Calculated properties

a-Al0.8Ge0.2O1.6/4H-SiC gate stack by r²SCAN with hybrid band edges (remark: a learned potential made the glass; this method failed a lab check: barrier for electrons) => conduction-edge offset (Al0.8Ge0.2O1.6 relative to 4H-SiC) 0.841 eV
LaScO3/PbZrO3, (001) orientation, at the in-plane lattice constant of PbZrO3 by a dielectric-dependent hybrid + SOC (remark: this method failed a lab check: barrier for electrons) => conduction-band edge of PbZrO3 above that of LaScO3 -1.789 eV
SnRhLa3 in Amm2 by r²SCAN => Fermi-level density of states g(EF) in the presence of SOC 0.53 per eV per atom
NiCs2P2 in Cmcm by HSE06 => computed band gap 1.59 eV
(110) RhZrAs surface in F-43m, film thickness 8.5 Å by LDA (remark: doubtful: it includes the strain energy of another functional's geometry) => surface energy γ 2.01 J m-2
β-ZrNI by r²SCAN+rVV10 => shear modulus of elasticity 26.4 GPa, Young's modulus 67.6 GPa, Poisson ratio (ν) 0.28, ρ 6.10 g/cm3, modulus of hydrostatic compression 41.1 GPa, universal elastic anisotropy index 4.5; vs experimental value: ZrNI (FeOCl type, Pmmn): density = 5.31 g/cm³ (X-ray density, X-ray powder diffraction)
amorphous La0.5Pb0.5O1.25 by r²SCAN+rVV10 (remark: a learned potential made the glass; the cells have voids; this method failed its lab check; its conductivities tend to be low) => AF thermal conductivity at 100 K 0.271 W m-1 K-1, AF thermal conductivity at 150 K 0.350 W m-1 K-1, AF thermal conductivity at 200 K 0.402 W m-1 K-1, AF thermal conductivity at 250 K 0.436 W m-1 K-1, AF thermal conductivity at 400 K 0.484 W m-1 K-1, AF thermal conductivity at 500 K 0.498 W m-1 K-1
PdCoZr2 in C2/m by r²SCAN => formation energy from the elements -0.49 eV atom⁻¹
BeMg3SeTeS2 in Cm by mTASK => computed minimum direct band gap 5.125 eV
Cr3K2O10 in P2_1/c by r²SCAN shifted to the HSE06 gap => long-wavelength index of refraction 1.95, high-frequency dielectric constant 3.81, 589 nm refractive index 2.03, optical anisotropy Δn in the long-wavelength limit 0.075, 589 nm birefringence 0.082, reciprocal dispersive power 16
CuCo6Ti5 in Immm, +3% axial strain in the [001] direction by LDA => computed band gap 0.00 eV
C7H15NO4 in P21 by HSE06 => computed direct band gap 7.22 eV, computed band gap with SOC 7.22 eV
PuCsBr2Cl6 in P-1 by r²SCAN+U => energy above hull (E_hull) 71 meV per atom, ρ 3.47 g/cm3
LaSiP3 in P2_1/c, absolute temperature 600 K by r²SCAN => a-axis κph within one 100 nm crystallite 1.8 W m-1 K-1, lattice contribution to the thermal conductivity along b within one grain of size 100 nm 1.1 W m-1 K-1, lattice thermal conductivity along the c axis within a single 100 nm grain 1.6 W m-1 K-1
MnZrHf2 in P4/mmm by r²SCAN => worst-axis ρ0λ 34.4 ×10⁻¹⁶ Ω m²
YAgSn2Se4 in P2/m, (100) surface, ending in half a plane of AgSn over 2 Se, from the bulk band edges by r²SCAN+rVV10 => CBM depth below vacuum 3.29 eV
rock-salt HgSe in Fm-3m, I4/mmm symmetry prior to optimization by OFR2 => formation energy from the elements -0.13 eV atom⁻¹; vs experimental value: HgSe (α, F-43m): formation enthalpy = -57.011 kJ/mol (298 K)
ordered Si0.5Sn0.5 in Pmma by r²SCAN => largest Si–ligand distance in the first coordination shell 2.600 Å
ZnAuCu2Sc4 in R-3m by r²SCAN (remark: metallic, and in good metals electrons carry most of the heat) => B/G 2.18, longitudinal sound velocity 4.86 km s⁻¹, transverse acoustic velocity 2.59 km s⁻¹, Debye sound velocity vD 2.89 km s⁻¹, θ_Debye 329 K, κL,min 0.81 W m-1 K-1
Nb2CSe in P6_3/mmc by r²SCAN => plasma frequency 4.14 eV, RMS Fermi velocity 4.73 ×10⁵ m/s, ρ0λ product 15.1 ×10⁻¹⁶ Ω m², lowest plasma frequency ωp 2.57 eV, max. plasma freq. 4.73 eV, resistivity × MFP along the best axis 11.7 ×10⁻¹⁶ Ω m²
WSr3O6 in R-3 by r²SCAN+rVV10 => formation energy from the elements -3.02 eV atom⁻¹
Al4Ru5Ta in P4/mmm by HSE06 => lowest q = 0 optical phonon frequency ν_opt (minus sign if imaginary) 69.67 1/cm
Cu2CoTi3P6O24 in P1 by r²SCAN+U => ρ 3.44 g/cm3
MnLaSi2 in Cmcm by r²SCAN (remark: metallic, and in good metals electrons carry most of the heat) => PBEsol Wiedemann-Franz electronic thermal conductivity κel at room temperature 2.8 W m-1 K-1, B/G 1.37, longitudinal sound velocity 5.63 km s⁻¹, transverse acoustic velocity 3.42 km s⁻¹, Debye sound velocity vD 3.78 km s⁻¹, θ_Debye 417 K, κL,min 0.95 W m-1 K-1
ZnTiVP3O12 in R3c by r²SCAN+U => volume per atom 12.1 Å³ per atom
tetragonal tungsten bronze Ta4TiBa3O15 in P4/mbm by r²SCAN => Ti-site Vzz -1.51 ×10²¹ V/m², η of the EFG at Ti 0.82, magnitude of the Ti quadrupole coupling constant 9.02 MHz, highest ν_NQR(Ti) 1.80 MHz, Ta-site Vzz 8.48 ×10²¹ V/m², η of the EFG at Ta 0.22
BiLiSr in P-6m2 by PET-MAD-S 1.6 (machine-learned potential) => formation energy from the elements -0.92 eV atom⁻¹
Ga15ScS16 in P3m1 by HSE06+D3 => computed band gap 1.97 eV
TiTe3 in P4/mmm by GGA-PBEsol => volume per atom 27.4 Å³ per atom
TaHfO3N in P2_1, absolute temperature 300 K by r²SCAN => 3rd-order/2nd-order force ratio in percent for thermal displacements with classical statistics 12, Γ_4ph as a percentage of Γ_total for heat-carrying phonons 3, percentage contribution of tunneling to thermal conductivity 2
ordered Sc0.5Al0.5N in P4/nmm by HSE06 (remark: doubtful: two programs disagree under PBEsol) => lowest q = 0 optical phonon frequency ν_opt (minus sign if imaginary) 111.1 1/cm
Bi5Co5Nb4 in I-4, absolute temperature 300 K by r²SCAN => ω at 50% κph accumulation (100 nm grains) 56 1/cm, ω at 90% κph accumulation (100 nm grains) 120 1/cm